DFT results

Within DFT-r2SCAN, Hf2AgAu in Pmma is found to have a real dielectric function ε_1(633 nm) of 7.4 and a dielectric loss factor ε″ at 633 nm wavelength of 20.
Electrons in the conduction band of Pb2O(SeO4) in C2/m, monoclinic was studied in HSE06 with spin–orbit coupling, where its thermoelectric power (TEP) at 300 K with doping of 1e+18 per cubic centimetre equals -480 μV K⁻¹, its thermoelectric power (TEP) at 300 K with doping of 1e+19 per cubic centimetre equals -284 μV K⁻¹, its thermoelectric power (TEP) at 300 K with doping of 1e+20 per cubic centimetre equals -108 μV K⁻¹ and its thermoelectric power (TEP) at 300 K with doping of 1e+21 per cubic centimetre equals -26 μV K⁻¹.